Simulation summary

FeNpO4 in P21/c, no. 14 was studied in r²SCAN+U, where its formation energy per atom equals -2.45 eV per atom. Cs13Nb2In6As10 in P-1, no. 2 was studied in r²SCAN+rVV10, where its onset of opposite-spin states below the top of the valence band equals 0.98 eV and its energy of the other spin channel's band edge above the conduction band minimum equals 0.19 eV. Within r2SCAN, Y3MgSc3Se8 in R-3m, no. 166 is found to have an unscreened Drude plasma energy of 3.96 eV, a minimum Drude plasma frequency over polarization directions of 3.79 eV, a lowest volume plasmon energy Ep of 17.57 eV, a solar absorptance of an opaque sample of 60 %, a T_vis of a 10 nm film of 88 % and a width of the hyperbolic region of 0.00 eV. NiSbO4 in I41md, no. 109 was studied in r2SCAN, where its modulus of elasticity in shear equals 93 GPa and its Young's modulus of elasticity equals 242 GPa. CuNCO in P21/m was studied in rev-vdW-DF2, where its computed band gap equals 2.88 eV. ScInTe3 in Cmc21, no. 36 was studied in r²SCAN+rVV10, where its energy of exfoliation equals 16.5 meV/Å². Within r²SCAN+rVV10, La5SbSe4 in I4/mmm, no. 139 is found to have a bulk resistivity times mean free path along the axis where the product is largest of 21.5 ×10⁻¹⁶ Ω m². TlBS2 in R-3m, no. 166 (for T = 600 K) was studied in r2SCAN, where its cubic force at classical thermal amplitudes (% of harmonic) equals 23, its Γ_4ph as a percentage of Γ_total for heat-carrying phonons equals 26 and its 100 × κC/(κP + κC) equals 54.